Computed values

r²SCAN+rVV10 gives CuGa2(SeO3)4 (P21/c) a unit cell volume (Z = 4) of 1024 Å³. r2SCAN meta-GGA predicts that AsInO₃ (Pnma) has a cell volume (20 atoms) of 250.4 Å³. HSE06 hybrid DFT gives Pt₆SnTa (P4/mmm) a volume of the conventional unit cell (8 atoms) of 127.2 Å³. r2SCAN meta-GGA predicts that SC16 gallium arsenide has a unit cell volume (Z = 8) of 337.3 Å³ and a volume per atom of 21.08 Å³. N12 predicts that Ag₂CuTa (P4/mmm) has a unit cell volume (Z = 1) of 63.02 Å³. r2SCAN meta-GGA predicts that NiRh₂Se₂ (Ibam) has a unit cell volume of 301.0 Å³ and a number of formula units Z of 4. MACE-MPA-0 (machine-learned potential) gives Ca₃O₆Sc₂ (I4/mmm) a volume of the conventional unit cell of 311.3 Å³, a number of atoms in the cell of 22 and a volume per atom of 14.15 Å³. DFT (PBEsol) gives AsInScTa (Pmmn) a cell volume V of 162.7 Å³ and a number of formula units Z of 2. r²SCAN+D4 predicts that Cs₂O₁₂TeW₃ (P6₃) has a conventional cell volume (36 atoms) of 577.8 Å³. r²SCAN+rVV10 predicts that Hg₁₂Mg₃Se₁₆W (I-43m) has a volume of the conventional unit cell (64 atoms) of 1827 Å³ and a volume per atom of 28.55 Å³. vdW-DF2 gives triclinic copper tungstate a cell volume of 148.1 Å³ and a number of atoms in the cell of 12. PET-OMat-S (machine-learned potential) gives Br₂Li₄O (I4/mmm) a volume of the conventional unit cell (Z = 2) of 215.1 Å³ and a volume per atom of 15.37 Å³. MACE-MPA-0 (machine-learned potential) gives Pt3Co5Si8 (Cm) a volume of the unit cell of 417.7 Å³ and a number of atoms in the cell of 32. r²SCAN+rVV10 predicts that Li₂NO₂V (C2/m) has a volume of the unit cell (Z = 4) of 257.5 Å³. r2SCAN meta-GGA gives Li2YPt2As2 (R-3m) a unit cell volume (hexagonal axes) of 376.5 Å³ and a number of atoms in the cell of 21. r²SCAN+rVV10 gives Be2Si2As3P (C2) a cell volume V of 291.4 Å³, a number of formula units Z of 2 and a volume per atom of 18.21 Å³. r²SCAN+rVV10 gives GeNaNi₂O₆ (P1) a unit cell volume of 114.9 Å³ and a number of atoms in the cell of 10. revPBE+D3(BJ) predicts that AuHg₃ (Pm-3m) has a unit cell volume of 83.09 Å³ and a number of atoms in the cell of 4. HSE06 hybrid DFT gives AlGaInO₆Sc (R3) a cell volume (hexagonal axes, Z = 3) of 309.5 Å³. r2SCAN meta-GGA gives vysotskite (palladium sulfide) a cell volume of 278.1 Å³ and a number of atoms in the cell of 16. PBE+U predicts that Cr₇LiO₁₂ (Im-3) has a volume of the unit cell of 409.2 Å³ and a number of formula units Z of 2. Stillinger-Weber (force field) predicts that HgSSe₅Zn₅ (R3) has a unit cell volume (hexagonal axes) of 829.7 Å³ and a number of atoms in the cell of 36. r²SCAN+D4 predicts that ClMoNbO₅ (Pm) has a unit-cell volume of 127.3 Å³ and a number of atoms in the cell of 8. r2SCAN meta-GGA gives Ca₄CdIn₃ (I4/mmm) a conventional cell volume (16 atoms) of 450.7 Å³ and a volume per atom of 28.17 Å³.